DFT results

| compound | space group | functional | result |
|---|---|---|---|
| InMg₄PdPt₂ | R3̄m | SOGGA11 | volume of the conventional unit cell (hexagonal axes, 24 atoms) 419.1 Å³ |
| NaAgCO3 | C2/c | r²SCAN | unit cell volume 611.0 Å³; number of atoms in the cell 48 |
| As₂B₃Bi | P3m1 | GGA-PBEsol | unit cell volume 94.38 Å³; number of atoms in the cell 6; volume per atom 15.73 Å³ |
| BrI₂Li₂Na | I4/mmm | MS1 | volume of the conventional unit cell (Z = 2) 328.5 Å³; volume per atom 27.38 Å³ |
| Mg₂O₄SnZn | Pmm2 | r2SCAN+rVV10 | cell volume (Z = 1) 94.04 Å³; volume per atom 11.76 Å³ |
| IO₃Rb | R3m | HSE06+D3 | cell volume V (hexagonal axes) 268.9 Å³; number of formula units Z 3; volume per atom 17.93 Å³ |
| Hf₃O₈Sn | I4̄2m | CHGNet 0.3.0 (machine-learned potential) | unit cell volume 275.3 Å³; number of atoms in the cell 24; volume per atom 11.47 Å³ |
| F₆MnRb₂Ta | Fm3̄m | r²SCAN | cell volume 633.6 Å³; number of formula units Z 4 |
| CuGa₂Ir₄Sc | P4/mmm | r²SCAN | cell volume (Z = 1) 113.0 Å³ |
| CoNb | P4/mmm | SOGGA | unit cell volume 26.92 Å³; number of atoms in the cell 2 |
| rock-salt SnTe | Fm3̄m | SevenNet-l3i5 (machine-learned potential) | unit cell volume (Z = 4) 263.7 Å³ |
| Cd₃HgS₃Se | P3m1 | GGA-PBE | volume of the conventional unit cell (8 atoms) 217.9 Å³ |